Formula	Functional	Remark	Result
I4/m Hf5Te4(110) on C2/c Bi2Ti4O11(100)	r2SCAN+rVV10	this method failed a lab check: work of separation	interfacial work of separation 0.817 J m-2
gallium oxide (100) (C2/m)/neodymium orthoborate (011) (Pnma)	r2SCAN+rVV10	-	interfacial work of separation 0.963 J m-2; shortest distance across the interface 1.92 angstrom; interfacial dipole energy 1.33 eV
Ba3P14(010) (P2_1/c)/scandium nitride (100) (Fm-3m)	r2SCAN+rVV10	-	interfacial work of separation 0.438 J m-2; shortest distance across the interface 2.73 angstrom; interfacial dipole energy 0.791 eV
rhodium(111) (Fm-3m)/GST(0001) (P-3m1)	r2SCAN+rVV10	this method failed a lab check: work of separation	interfacial work of separation 1.89 J m-2
Ia-3 Dy2O3(110) on Ia-3 Gd2O3(110)	r2SCAN+rVV10	-	interfacial work of separation 3.05 J m-2; shortest distance across the interface 2.24 angstrom; interfacial dipole energy 0.34 eV
thallium bismuth telluride (0001) (R-3m)/molybdenum ditelluride (0001) (P6_3/mmc)	r2SCAN+rVV10	-	interfacial work of separation 0.256 J m-2; shortest distance across the interface 3.42 angstrom; interfacial dipole energy -0.189 eV
interface between Cu3Au(111) and diplatinum silicide (101)	r2SCAN+rVV10	-	interfacial work of separation 2.59 J m-2; work of adhesion (lesser of the work of separation and twice the metal surface energy) 2.59 J m-2; wetting angle θ 54 degrees; interfacial spacing d 2.04 angstrom
indium(110) (I4/mmm)/ruthenium(0001) (P6_3/mmc), coincidence cell 2	r2SCAN+rVV10	-	interfacial work of separation 2.91 J m-2; shortest distance across the interface 2.70 angstrom; ΔΦ (In relative to Ru) -1.12 eV